crystal; space group; case; functional; remark; result
triclinic FePa(PO4)2; No. 2; -; r2SCAN+U; -; net magnetization 0.00 μ_B/atom
orthorhombic Ag2AlF5; No. 63; -; r²SCAN; -; "me* (DOS) 0.66 mₑ; electron effective density of states (Nc) at 300 K 1.4e+19 cm^-3; CB1–CB2 separation 0.80 eV; effective mass (holes) 4.4 mₑ; hole DOS mass mdh 12 mₑ; effective density of states in the valence band at 300 K 1e+21 cm^-3"
rhombohedral Sr3Sc(BO3)3; No. 148; -; r²SCAN; -; enthalpy of formation -3.18 eV/atom
titanite-type CaAlSiO4F; -; S substituting for F; r2SCAN with HSE06 band edges; further charges may be stable; "E_ZPL (electron capture, initial charge 0) 4.36 eV; Franck-Condon shift dFC for capture of an electron by a center of charge 0 1.61 eV; average phonon energy ⟨ħω⟩ for electron trapping at a defect of charge 0 61 meV; PL band maximum ħω_max for radiative capture of a CBM electron in charge state 0 2.75 eV; spectral width of the emission at T = 300 K (e⁻ capture, initial q = 0) 0.81 eV"
2D heterostructure ZrNI/In2Se3-tet; -; -; r2SCAN+rVV10 with HSE06 band edges; -; conduction band offset (ZrNI relative to In2Se3-tet) -0.243 eV
monoclinic Rb3NaTh2S6; No. 12; -; r2SCAN+rVV10; -; "max. phonon frequency 308 cm⁻¹; highest zone-center longitudinal optical phonon frequency 307 cm⁻¹; mean phonon frequency 150 cm⁻¹; Debye temp. (from avg. phonon frequency) 288 K; largest phonon band gap 19 cm⁻¹; zero-point energy 28.0 meV atom⁻¹"
monoclinic Pb3SSe2; No. 15; Te substituting for S, 1 of 6 replaced; optB88-vdW; doubtful: it includes the strain energy of another functional's geometry; substitutional energy 0.77 eV
LiZrPdTl; F-43m; -; r2SCAN shifted to the HSE06 gap; -; "absorption coefficient at 589 nm from direct transitions 59 per μm; ideal PCE at 0.5 μm absorber thickness (direct transitions only) 12.1 %"
triclinic Sr6Co3ScO12; No. 1; -; r2SCAN+U; -; "mean Bader atomic volume of strontium 15.7 Å³; mean Bader atomic volume of cobalt 7.9 Å³; mean Bader atomic volume of scandium 8.8 Å³; mean Bader atomic volume of oxygen 13.0 Å³"
Ti2Zr2N3; C2/m; -; rSCAN; doubtful: it includes the strain energy of another functional's geometry; enthalpy of formation -1.74 eV/atom
orthorhombic Ta2NbWCo2; No. 42; -; r²SCAN; -; "Ta 5d electron count per atom (filled states) 4.0; Ta 5d-band center vs. EF (occupied states) -2.40 eV; Nb 4d electron count per atom (filled states) 4.3; Nb 4d-band center vs. EF (occupied states) -2.40 eV; W 5d electron count per atom (filled states) 5.0; W 5d-band center vs. EF (occupied states) -2.41 eV"
tetragonal Ni5PtCo2; No. 139; -; OFR2; doubtful: it includes the strain energy of another functional's geometry; enthalpy of formation 0.00 eV/atom
monoclinic LaSbO4; No. 14; antisite Sb on the La sublattice; DD-RSH-CAM; further charges may be stable; "(0/+2) thermodynamic transition level above the valence band edge 3.12 eV; (0/+2) thermodynamic transition level below the conduction band edge 3.43 eV"
tetragonal Zr2FePt9; No. 123; -; r²SCAN; -; net magnetization 0.00 μ_B/atom
rhombohedral Rb4Ce3USe8; No. 166; -; r2SCAN+rVV10; -; "avg. Bader charge (Rb) 0.79 e; avg. Bader charge (Ce) 1.81 e; avg. Bader charge (U) 1.86 e; avg. Bader charge (Se) -1.31 e"
trigonal NaCu3Sb2(01-12); No. 164; -; r²SCAN; -; E_surf 0.60 J m⁻²
RbLiMgBr4; P21/m; -; r2SCAN+rVV10 shifted to the HSE06 gap; -; "direct-transition absorption onset at α = 1 × 10⁴ cm⁻¹ 5.35 eV; computed absorption onset relative to the band gap 0.22 eV; direct-transition absorption onset at α = 10 × 10⁴ cm⁻¹ 6.39 eV; absorption coefficient at 589 nm from direct transitions 0.00 per μm; ideal PCE at 0.5 μm absorber thickness (direct transitions only) 0.0 %"
orthorhombic C10H6N4O4; No. 69; -; HSE06+D3(BJ); -; lowest q = 0 optical phonon frequency ν_opt (minus sign if imaginary) 84.20 cm⁻¹
Ba2Zn3Se5; Cm; -; r²SCAN; -; "theoretical density 5.33 g/cm^3; energy above the convex hull of competing phases 76 meV atom⁻¹; atomization energy per atom 3.51 eV/atom"
a-Al0.8Nb0.2O1.7/GaN; -; -; r²SCAN; a learned potential made the glass; "volumetric mass density of the gate dielectric 3.11 g/cm^3; optical dielectric constant of the insulator 2.87"
YFeC; P42/mmc; -; r²SCAN; -; "E_hull 29 meV atom⁻¹; atomization energy per atom 5.75 eV/atom; theoretical density 5.43 g/cm^3"
tetragonal IrPtGa2; No. 123; -; r²SCAN; -; "first-neighbor distance r(Ir–Ga) 2.68 Å; first-neighbor distance r(Pt–Ga) 2.68 Å"
MoO3; Pc; -; r2SCAN + SOC; -; "valence-band spin splitting 0.00 meV; magnitude of the conduction-band spin splitting 0.00 meV; conduction-band spin-splitting constant α 0.09 eV Å"
Ruddlesden-Popper SrLa2Al2O7; I4/mmm; at 300 K; r²SCAN; -; "median heat-carrier MFP 21 nm; median speed of heat-carrying phonons 3.6 km s⁻¹; median relaxation time τ of the heat carriers 6.9 ps"
orthorhombic Sr3Ca3Zn2; No. 51; superlattice with 2/2 periodicity; r²SCAN; -; computed VBM–CBM gap 0.00 eV
rhombohedral MgZnSe2(01-18); No. 160; outermost layer MgZnSe2, subsurface MgZnSe2, from the bulk band edges; r2SCAN+rVV10; -; surface electron affinity (EA) 4.01 eV
rhombohedral YPdZn4; No. 160; -; r2SCAN-L; -; enthalpy of formation -0.38 eV/atom
hexagonal Ta2Co3Ru; No. 194; -; r²SCAN; -; "Co–Co nearest-neighbor distance 2.32 Å; first-neighbor distance r(Co–Ru) 2.47 Å; first-neighbor distance r(Ta–Co) 2.79 Å"
HgGaBr4; P-1; +3% biaxial strain in the (001) plane; PET-OMAD-S+D3(BJ) (machine-learned potential); -; mean atomic volume 29.7 Å^3/atom
tetragonal Sr2Ir2GaGe(001); No. 99; outermost layer Sr, subsurface Ge; r²SCAN; -; work function Φ 2.30 eV
GaAl4N3As2; R3m; -; HSE; -; mean atomic volume 15.2 Å^3/atom
Na3InCl6; P-31c; -; r2SCAN+rVV10; -; "mean phonon frequency ⟨ω⟩ for Na atoms 155 cm⁻¹; mean phonon frequency ⟨ω⟩ for In atoms 132 cm⁻¹; mean phonon frequency ⟨ω⟩ for Cl atoms 158 cm⁻¹"